Computed values

We ran LDA on orthorhombic Y2AsSe (Pmmn, orthorhombic) and found that its volume of the unit cell is 182.1 Å³ and its number of atoms in the cell is 8. When cubic NaLi2Sb (Fm-3m, cubic) is calculated with PET-OMat-S (machine-learned potential), the cell volume V (Z = 4) is 319.1 Å³ and the volume per atom is 19.95 Å³. When hexagonal CaAuBi (P6_3/mmc, hexagonal) is calculated with r2SCAN+rVV10, the cell volume (Z = 2) is 160.3 Å³ and the volume per atom is 26.72 Å³. We ran LDA on antiperovskite Co4N and found that its unit cell volume (5 atoms) is 47.80 Å³ and its volume per atom is 9.561 Å³. When Zn3PBi (Pmm2) is calculated with PBE, the volume of the conventional unit cell (5 atoms) is 113.9 Å³. When monoclinic BaAu2GeSe2S2 (C2, monoclinic) is calculated with r2SCAN+rVV10, the unit cell volume (Z = 2) is 418.2 Å³ and the volume per atom is 26.14 Å³. When MnV5Cl12 (P-3m1) is calculated with r2SCAN+U+rVV10, the unit cell volume (18 atoms) is 391.3 Å³ and the volume per atom is 21.74 Å³. We ran PET-OMat-S (machine-learned potential) on tetragonal BaRhCoSb2 (I-4m2, tetragonal) and found that its volume of the conventional unit cell (10 atoms) is 247.0 Å³.